Formula, Space group, Case, Theory, Remark, Result, measured
NaTlTeCl6, P-31c, -, HSE06, -, computed min. direct gap 3.09 eV; computed electronic band gap E_g with SOC included 2.61 eV; computed smallest direct gap including spin–orbit coupling (SOC) 2.61 eV, -
calcium-ferrite-type CaGa2O4, Pnma, -, GW (G₀W₀@r²SCAN), -, computed min. direct gap 5.84 eV; QP renormalization factor Z_VBM 0.79; Z factor at the conduction band edge 0.84; computed electronic band gap E_g with SOC included 5.70 eV; computed smallest direct gap including spin–orbit coupling (SOC) 5.84 eV, -
CaLaGa3S7, Cmm2, -, HSE06, -, computed min. direct gap 3.38 eV, -
Li6CoO4, P42/nmc, -, HSE06, -, computed min. direct gap 4.38 eV, -
potassium nitrate phase II, -, -, HSE06+D3, -, computed min. direct gap 5.10 eV; ρ_calc 2.17 g/cm3; formation energy with respect to competing phases -140 meV atom⁻¹, "density 2.104 g/cm³ (niter, orthorhombic, 299 K, X-ray cell volume)"
InBaF5, "P212121, no. 19", -, HSE06, -, computed min. direct gap 6.52 eV; computed electronic band gap E_g with SOC included 6.50 eV, -
LuKCs2Cl6, "Fm-3m, no. 225", -, HSE06, -, computed min. direct gap 6.67 eV; computed electronic band gap E_g with SOC included 6.60 eV, -
Bi2BaO6, "P-31m, no. 162", -, HSE06, -, computed min. direct gap 2.86 eV; computed electronic band gap E_g with SOC included 2.85 eV, optical gap 2.6 eV (diffuse reflectance)
ordered Mg0.5Cd0.5O, "R-3m, no. 166", -, r2SCAN, -, computed min. direct gap 2.50 eV, -
Bi2TbNa3Se6, "C2/m, no. 12", -, HSE06, 4f levels left out, computed min. direct gap 2.67 eV, -
Rb2NaNbO4, Pmmn, -, HSE06, -, computed min. direct gap 5.19 eV; ρ_calc 3.57 g/cm3, -
CsYFe2Cl8, P-1, -, HSE06, -, computed min. direct gap 3.72 eV, -
SnRuFeTi, "F-43m, no. 216", -, HSE06, -, computed min. direct gap 0.34 eV; computed electronic band gap E_g with SOC included 0.07 eV, -
Be2AgRb3F8, "P-3m1, no. 164", -, HSE06, -, computed min. direct gap 5.91 eV; computed electronic band gap E_g with SOC included 5.82 eV, -
AgLiSb2Se4, "P2/m, no. 10", -, r2SCAN, -, computed min. direct gap 0.79 eV; computed electronic band gap E_g with SOC included 0.09 eV, -
PdSe2O5, "C2/c, no. 15", -, HSE06, -, computed min. direct gap 2.86 eV; computed electronic band gap E_g with SOC included 2.85 eV, -
LiCe2O2S2, C2/m, -, HSE06, -, computed min. direct gap 0.28 eV, -
gamma-InSe, R3m, -, HSE06, -, computed min. direct gap 1.15 eV; computed electronic band gap E_g with SOC included 1.12 eV, "smallest direct gap 1.35 eV (rhombohedral), band gap 1.26 eV (γ, single crystal, 300 K, direct)"
Zr2MnNa2S6, "C2/m, no. 12", -, HSE06, -, computed min. direct gap 2.08 eV, -
ordered Cs0.5Rb0.5Al3GeSb2, "Pm, no. 6", -, HSE06, -, computed min. direct gap 0.61 eV; computed electronic band gap E_g with SOC included 0.30 eV; ρ_calc 4.00 g/cm3; formation energy with respect to competing phases 28 meV atom⁻¹, -
FeLiNa3H6, "R-3c, no. 167", -, HSE06, -, computed min. direct gap 3.73 eV, -
Ge3Se2S, C2/m, -, HSE06, -, computed min. direct gap 0.09 eV, -
In2Cd4O7, "P63/mmc, no. 194", -, HSE06, -, computed min. direct gap 1.37 eV, -
PbMgCd4O8H6F4, "Pm, no. 6", -, HSE06, -, computed min. direct gap 2.12 eV; computed electronic band gap E_g with SOC included 2.12 eV, -
CoCsS2, "C2/m, no. 12", -, r²SCAN+rVV10, -, computed min. direct gap 0.47 eV, -
V6O5F19, "P1, no. 1", -, HSE06, -, computed min. direct gap 3.54 eV, -
β-NaFeO2-type zinc germanium nitride, -, at the r²SCAN equilibrium geometry, r²SCAN0, -, computed min. direct gap 4.23 eV, band gap 3.4 eV (photoluminescence)
monoclinic lithium indium phosphate, -, -, HSE06, -, computed min. direct gap 5.97 eV; computed electronic band gap E_g with SOC included 5.86 eV, -
chalcopyrite CdGeP2, I-42d, on the r2SCAN structure, G₀W₀@r²SCAN, -, computed min. direct gap 1.70 eV, "band gap 1.8 eV (chalcopyrite, 298 K)"
Mn2KCs2Cl7, "I4/mmm, no. 139", -, HSE06, -, computed min. direct gap 5.58 eV, -
Nd2SiI2, "R-3m, no. 166", -, HSE06+D3, 4f levels left out, computed min. direct gap 0.50 eV, -
ordered Na0.5Li0.5H, "R-3m, no. 166", -, HSE06, -, computed min. direct gap 5.22 eV; computed electronic band gap E_g with SOC included 5.15 eV, -